{"compound": "cubic perovskite potassium cobalt fluoride", "method": "DFT-PBE", "unit cell volume (5 atoms) [Å³]": 69.65}
{"compound": "Gd(NO3)(OH)2", "space_group": "P21", "method": "vdW-DF-cx", "unit cell volume (Z = 2) [Å³]": 179.6}
{"compound": "I1 Po1 Sb1", "space_group": "P3m1", "method": "HSE06+D3", "unit cell volume (3 atoms) [Å³]": 103.5}
{"compound": "Ag3 Cu1 I4", "space_group": "P4̄3m", "method": "DFT-PBE", "unit cell volume [Å³]": 275.5, "number of atoms in the cell": 8, "volume per atom [Å³]": 34.43}
{"compound": "Z-phase TaCrN", "space_group": "P4/nmm", "method": "DFT-HSE06", "unit cell volume (Z = 2) [Å³]": 65.34}
{"compound": "Al1 As2 Na3", "space_group": "Ibam", "method": "SCAN", "unit cell volume (24 atoms) [Å³]": 573.1}
{"compound": "La3 Mn1 O8 Sn1", "space_group": "Cmcm", "method": "PBE+U", "unit cell volume (Z = 4) [Å³]": 826.3, "volume per atom [Å³]": 15.89}
{"compound": "Os3 Sc1 Ti1 Zr1", "space_group": "P6₃mc", "method": "DFT-r2SCAN", "unit cell volume [Å³]": 202.8, "number of formula units Z": 2}
{"compound": "MgZn3S2Se2", "space_group": "Pmm2", "method": "DFT (LDA)", "unit cell volume [Å³]": 167.7, "number of atoms in the cell": 8}
{"compound": "S3 Se1 Te4 V4", "space_group": "Cm", "method": "r2SCAN+D3(BJ)", "unit cell volume (24 atoms) [Å³]": 525.5}
{"compound": "Cr2 Mo2 Nb1 Ta1", "space_group": "Imm2", "method": "PET-OMat-S (machine-learned potential)", "unit cell volume (12 atoms) [Å³]": 187.1, "volume per atom [Å³]": 15.59}
{"compound": "Na2 Se4 Si1 Tl2", "space_group": "P2₁", "method": "r2SCAN+rVV10", "unit cell volume [Å³]": 494.1, "number of formula units Z": 2, "volume per atom [Å³]": 27.45}
{"compound": "Cl3 H1 Rb4", "space_group": "P4/mmm", "method": "PET-MAD-S 1.6 (machine-learned potential)", "unit cell volume [Å³]": 278.1, "number of atoms in the cell": 8}
{"compound": "In2 La3", "space_group": "I4/mmm", "method": "DFT-PBEsol", "unit cell volume [Å³]": 300.7, "number of formula units Z": 2}
{"compound": "Ge1 O2 Sn1", "space_group": "P4/nmm", "method": "rev-vdW-DF2", "unit cell volume [Å³]": 129.2, "number of atoms in the cell": 8, "volume per atom [Å³]": 16.15}
{"compound": "BeGaON", "space_group": "Pca21", "method": "DFT-HSE06", "unit cell volume [Å³]": 145.3, "number of atoms in the cell": 16}
{"compound": "As1 Mg1 Ni1", "space_group": "Pnma", "method": "DFT-r2SCAN", "unit cell volume (Z = 4) [Å³]": 187.8, "volume per atom [Å³]": 15.65}
{"compound": "Mg2HgZnS4", "space_group": "I-42m", "method": "DFT-r2SCAN", "unit cell volume [Å³]": 360.3, "number of atoms in the cell": 16}
{"compound": "cubic gallium arsenide", "method": "DFT-r2SCAN", "unit cell volume [Å³]": 181.9, "number of atoms in the cell": 8}
{"compound": "K3 Sn2 Te6 U1", "space_group": "C2/m", "method": "r2SCAN+rVV10", "unit cell volume (Z = 2) [Å³]": 862.6}
{"compound": "In4 Pb1", "space_group": "C2/m", "method": "SG4", "unit cell volume [Å³]": 263.8, "number of formula units Z": 2}
{"compound": "Al1 Li3 S2", "space_group": "P3m1", "method": "DFT-r2SCAN", "unit cell volume [Å³]": 110.6, "number of formula units Z": 1, "volume per atom [Å³]": 18.44}
{"compound": "Mo2 N3 W1", "space_group": "P6̄m2", "method": "DFT-PBE", "unit cell volume [Å³]": 122.1, "number of formula units Z": 2}
{"compound": "Cd1 Pt2 Zn1", "space_group": "Pmmm", "method": "DFT-r2SCAN", "unit cell volume (4 atoms) [Å³]": 62.60, "volume per atom [Å³]": 15.65}
{"compound": "Bi2 Mn1 O6 Y1", "space_group": "P1", "method": "r2SCAN+U", "unit cell volume [Å³]": 145.3, "number of atoms in the cell": 10}
{"compound": "Na2GeN2", "space_group": "I4/mmm", "method": "PET-OMat-S (machine-learned potential)", "unit cell volume (Z = 2) [Å³]": 168.3}
{"compound": "Mo1 Nb1 W4", "space_group": "C2/m", "method": "PET-OMAD-S (machine-learned potential)", "unit cell volume [Å³]": 190.9, "number of formula units Z": 2, "volume per atom [Å³]": 15.91}
{"compound": "wurtzstannite copper zinc silicon selenide", "method": "r2SCAN+rVV10", "unit cell volume [Å³]": 333.4, "number of formula units Z": 2}
{"compound": "ThRu2P2", "space_group": "P-3m1", "method": "DFT-PBEsol", "unit cell volume [Å³]": 88.20, "number of formula units Z": 1}
{"compound": "Co3 Cs5 O8", "space_group": "C2", "method": "r2SCAN+U", "unit cell volume [Å³]": 685.1, "number of formula units Z": 2, "volume per atom [Å³]": 21.41}
{"compound": "Mo1 N1 W1", "space_group": "P2/m", "method": "WC", "unit cell volume [Å³]": 71.93, "number of atoms in the cell": 6}
{"compound": "Co1 Ni2 Sc4", "space_group": "R3̄m", "method": "DFT-r2SCAN", "unit cell volume (hexagonal axes, 21 atoms) [Å³]": 365.0}